Simulation summary

We ran RPBE on the (101) surface of NiPt3Zn4 in I4/mmm (remark: on the NiPtZn2 side of (101), next to Ni) and found that its DFT-RPBE H₂ dissociation barrier relative to the adsorbed molecule is 0.09 eV and its RPBE energy of the H₂ dissociation transition state relative to the gas-phase molecule and clean surface is -0.06 eV.